First-principles data

MACE-MPA-0 (machine-learned potential) gives YCuGe [P63mc] a conventional cell volume (Z = 2) of 115.4 Å³.
r2SCAN predicts that ScNi2Al2Si [Pmmn] has a conventional cell volume of 340.6 Å³, a number of formula units Z of 4 and a volume per atom of 14.19 Å³.
GFN1-xTB (tight binding) gives platinum a conventional cell volume (4 atoms) of 69.13 Å³.
r2SCAN gives LiBaI3 [P21/m] a conventional cell volume (Z = 2) of 386.8 Å³.
r2SCAN predicts that ZrTa3 [Cmmm] has a conventional cell volume of 152.9 Å³ and a number of atoms in the cell of 8.
r2SCAN+rVV10 gives Ge2RuI6 [C2/m] a conventional cell volume of 609.8 Å³ and a number of atoms in the cell of 18.
r2SCAN predicts that Gd2Th5O13 [P1] has a conventional cell volume of 303.6 Å³ and a number of atoms in the cell of 20.
PBEsol predicts that VFeN2 [P-4m2] has a conventional cell volume (Z = 1) of 39.30 Å³.
HSE06 gives Y6C2O2N [C2/m] a conventional cell volume of 365.6 Å³ and a number of atoms in the cell of 22.
r2SCAN+rVV10 gives Ni4Ge3Si [P21/m] a conventional cell volume of 205.1 Å³ and a number of atoms in the cell of 16.
MACE-MPA-0 (machine-learned potential) predicts that InGa4AsSb4 [R3m] has a conventional cell volume (hexagonal axes) of 896.9 Å³ and a number of formula units Z of 3.
r2SCAN+rVV10 predicts that AuSbO2 [Cc] has a conventional cell volume of 2251 Å³, a number of formula units Z of 40 and a volume per atom of 14.07 Å³.
r2SCAN+rVV10 gives La4SnBiTe2 [P2/m] a conventional cell volume of 280.5 Å³ and a number of atoms in the cell of 8.
r2SCAN predicts that Na2AgAuPb2Se4 [P-1] has a conventional cell volume (10 atoms) of 275.1 Å³.
r2SCAN gives KAuTe [Pmma] a conventional cell volume of 219.0 Å³ and a number of atoms in the cell of 6.
SOGGA predicts that ScAgAl [Amm2] has a conventional cell volume of 109.2 Å³ and a number of formula units Z of 2.
PBEsol gives TiSnS3 [Pnma] a conventional cell volume of 410.2 Å³, a number of atoms in the cell of 20 and a volume per atom of 20.51 Å³.
HSE06 gives InGa3P2Sb2 [P-4m2] a conventional cell volume of 206.1 Å³ and a number of formula units Z of 1.
HSE06 predicts that Sc3IrGaAl2SnGe [Ima2] has a conventional cell volume of 661.5 Å³, a number of atoms in the cell of 36 and a volume per atom of 18.37 Å³.
HSE12s predicts that Pt2IrZn [Cmmm] has a conventional cell volume of 114.7 Å³ and a number of formula units Z of 2.
r2SCAN predicts that TaFeRhZn [F-43m] has a conventional cell volume (Z = 4) of 223.0 Å³.
r2SCAN gives Rh6CoPt [Cmmm] a conventional cell volume (16 atoms) of 219.3 Å³ and a volume per atom of 13.70 Å³.
PBEsol gives Na3Pd [I4/mmm] a conventional cell volume of 180.5 Å³ and a number of atoms in the cell of 8.
r2SCAN+rVV10 predicts that BaNiRuGe2 [F222] has a conventional cell volume of 408.8 Å³, a number of formula units Z of 4 and a volume per atom of 20.44 Å³.
PBEsol gives CuAu8As [P-31m] a conventional cell volume (Z = 1) of 180.9 Å³.
HSE06 gives AlB2-type CrB2 [P6/mmm] a conventional cell volume of 23.76 Å³ and a number of atoms in the cell of 3.
r2SCAN gives SrCdSSe [R3m] a conventional cell volume (hexagonal axes, 12 atoms) of 302.5 Å³ and a volume per atom of 25.21 Å³.
optB86b-vdW gives cubic Pt3Al a conventional cell volume of 59.36 Å³ and a number of formula units Z of 1.
MACE-MPA-0 (machine-learned potential) predicts that Mg2Cd3SeTe4 [R3m] has a conventional cell volume (hexagonal axes) of 1035 Å³ and a number of formula units Z of 3.
r2SCAN gives Ca2Au3Si [R-3m] a conventional cell volume (hexagonal axes, Z = 3) of 360.6 Å³.
r2SCAN gives LiDyO2 [Pnma] a conventional cell volume (Z = 4) of 197.6 Å³.
PBEsol gives Ta2W9As [P4/nmm] a conventional cell volume of 382.3 Å³, a number of atoms in the cell of 24 and a volume per atom of 15.93 Å³.